Q: What does r2SCAN+rVV10 give for Co₂NbGa (space group No. 225)?
A: The total spin moment is 2.0 μB/formula unit.

Q: What does vdW-DF give for FeIrO₄ (space group No. 109)?
A: The total spin moment is 0.00 μB/formula unit.

Task: estimate the r2SCAN+U+rVV10 result for cobalt orthotellurate (space group No. 146) (remark: the magnetic order is undecided).
Answer: total spin moment 0.00 μB/formula unit

Task: estimate the DFT (r2SCAN) result for Cu₂BeO₄ (space group No. 141).
Answer: total spin moment 0.00 μB/formula unit

Task: estimate the r2SCAN+rVV10 result for NbPd2 (space group Immm).
Answer: total spin moment 0.00 μB/formula unit

Q: What does r2SCAN+rVV10 give for Ir₄Si₃As₂Te₃ (space group No. 7)?
A: The total spin moment is 0.00 μB/formula unit.

Task: estimate the DFT (r2SCAN) result for DyHfN₂ (space group No. 166) (remark: 4f moments left out).
Answer: total spin moment 0.00 μB/formula unit

Task: estimate the hybrid DFT (HSE06) result for orthorhombic lanthanum gallium oxide (space group No. 62).
Answer: total spin moment 0.00 μB/formula unit

Q: What does DFT (PBEsol) give for Cs4RuO4 (space group C2/m) (remark: other calculations of this phase find no net moment)?
A: The total spin moment is 2.00 μB/formula unit.

Q: What does DFT (PBEsol) give for TiFePt₂ (space group No. 139)?
A: The total spin moment is 2.41 μB/formula unit.

Task: estimate the DFT (r2SCAN) result for FeCo₂Al₈ (space group No. 71) (remark: not the ground state).
Answer: total spin moment 1.16 μB/formula unit

Task: estimate the r2SCAN+rVV10 result for LiPtSc₆I₁₂ (space group No. 148) (remark: the magnetic order is undecided).
Answer: total spin moment 1.0 μB/formula unit

Q: What does DFT (PBEsol) give for Ti₉O₂N₈ (space group No. 166)?
A: The total spin moment is 0.00 μB/formula unit.

Task: estimate the DFT (PBE) result for LaMn₄B₄ (space group No. 86).
Answer: total spin moment 4.72 μB/formula unit

Q: What does DFT (r2SCAN) give for Sr₅Sn₃TeBr₁₄ (space group No. 44)?
A: The total spin moment is 0.00 μB/formula unit.

Q: What does DFT (r2SCAN) give for Ir₃Si (space group No. 140)?
A: The total spin moment is 0.00 μB/formula unit.

Q: What does DFT (PBEsol) give for NaAlSiO4 (space group I-4)?
A: The total spin moment is 0.00 μB/formula unit.

Q: What does DFT (r2SCAN) give for ZnGe₂Se₃ (space group No. 59)?
A: The total spin moment is 0.00 μB/formula unit.

Q: What does r2SCAN+rVV10 give for In₃AsS₃ (space group No. 8)?
A: The total spin moment is 0.00 μB/formula unit.

Task: estimate the DFT (r2SCAN) result for ScMgZrTi (space group No. 99).
Answer: total spin moment 0.00 μB/formula unit

Task: estimate the DFT (r2SCAN) result for LuZrTc₄ (space group No. 186).
Answer: total spin moment 0.00 μB/formula unit

Task: estimate the DFT (r2SCAN) result for KLiGa₂As₂ (space group No. 187).
Answer: total spin moment 0.00 μB/formula unit

Task: estimate the SCAN result for Pb₃VMnO₈ (space group No. 160) (remark: another spin order may be lower).
Answer: total spin moment 2.00 μB/formula unit

Task: estimate the DFT (r2SCAN) result for TaV₂MoO₆ (space group No. 146) (remark: doubtful; other calculations of this phase find no net moment).
Answer: total spin moment 3.0 μB/formula unit

Q: What does DFT (r2SCAN) give for Bi5Cu4S10 (space group C2/m)?
A: The total spin moment is 0.00 μB/formula unit.

Task: estimate the r2SCAN+rVV10 result for Cs₂RbScBr₆ (space group No. 225).
Answer: total spin moment 0.00 μB/formula unit

Task: estimate the DFT (r2SCAN) result for LiRaSF (space group No. 129).
Answer: total spin moment 0.00 μB/formula unit

Task: estimate the hybrid DFT (HSE06) result for CaMgSn₃O₈ (space group No. 186).
Answer: total spin moment 0.00 μB/formula unit

Q: What does r2SCAN+rVV10 give for Mg₃ZrO₅ (space group No. 12)?
A: The total spin moment is 0.00 μB/formula unit.

Q: What does DFT (r2SCAN) give for Hf₃CdB₄ (space group No. 187)?
A: The total spin moment is 0.00 μB/formula unit.

Q: What does hybrid DFT (HSE06) give for NaGaSi₂O₆ clinopyroxene?
A: The total spin moment is 0.00 μB/formula unit.